CoNiSb2 (P-3m1), (20-21) facet by BEEF-vdW, on RPBE's structures → adsorption energy of H by BEEF-vdW -0.19 eV, adsorption energy of O by BEEF-vdW 0.87 eV, adsorption energy of H less that of O by BEEF-vdW -1.06 eV